Calculated properties

K2CePaSe4 (P2/m) was studied in r²SCAN+rVV10, where its distance to the convex hull equals 27 meV/atom, its E_coh equals 4.76 eV/atom, its D(EF) equals 0.36 per eV per atom, its bare linear specific-heat coefficient γb equals 6.88 mJ/(mol K²), its crystallographic density Dx equals 5.23 g cm⁻³ and its energy of formation including the spin-orbit interaction equals -1.767 eV/atom.
Within r²SCAN, FeCu4 (R-3m) is found to have a distance to the convex hull of 70 meV/atom, an E_coh of 3.98 eV/atom, a D(EF) of 0.44 per eV per atom, a bare linear specific-heat coefficient γb of 5.20 mJ/(mol K²) and a crystallographic density Dx of 8.88 g cm⁻³.
Within r²SCAN, Ni12SiB5 (Immm) is found to have a distance to the convex hull of 31 meV/atom, an E_coh of 5.38 eV/atom, a D(EF) of 0.50 per eV per atom, a bare linear specific-heat coefficient γb of 21.2 mJ/(mol K²) and a crystallographic density Dx of 8.04 g cm⁻³.
Within r²SCAN, V4Al23 (P63/mmc) is found to have a distance to the convex hull of 21 meV/atom, an E_coh of 3.93 eV/atom, a D(EF) of 0.40 per eV per atom, a bare linear specific-heat coefficient γb of 25.4 mJ/(mol K²) and a crystallographic density Dx of 3.22 g cm⁻³. In the lab, it shows a density of 3.134 g/cm³ (X-ray).
Within r²SCAN, TbNiSi2 (Cmcm) is found to have a distance to the convex hull of 0.0 meV/atom, a D(EF) of 0.35 per eV per atom, a bare linear specific-heat coefficient γb of 3.28 mJ/(mol K²) and a crystallographic density Dx of 7.03 g cm⁻³.
Within r²SCAN, Pt4GaAl3 (R3) is found to have a distance to the convex hull of 10 meV/atom, an E_coh of 5.54 eV/atom, a D(EF) of 0.17 per eV per atom, a bare linear specific-heat coefficient γb of 3.20 mJ/(mol K²), a crystallographic density Dx of 13.24 g cm⁻³ and an energy of formation including the spin-orbit interaction of -0.967 eV/atom.
Sc4AgAu5 (P4/mmm) was studied in r²SCAN, where its distance to the convex hull equals 51 meV/atom, its E_coh equals 4.35 eV/atom, its D(EF) equals 0.50 per eV per atom, its bare linear specific-heat coefficient γb equals 11.9 mJ/(mol K²), its crystallographic density Dx equals 11.16 g cm⁻³ and its energy of formation including the spin-orbit interaction equals -0.767 eV/atom.
Within r²SCAN, CoAuAl2 (P4/mmm) is found to have a distance to the convex hull of 60 meV/atom, an E_coh of 4.25 eV/atom, a D(EF) of 0.17 per eV per atom, a bare linear specific-heat coefficient γb of 1.64 mJ/(mol K²), a crystallographic density Dx of 9.37 g cm⁻³ and an energy of formation including the spin-orbit interaction of -0.428 eV/atom.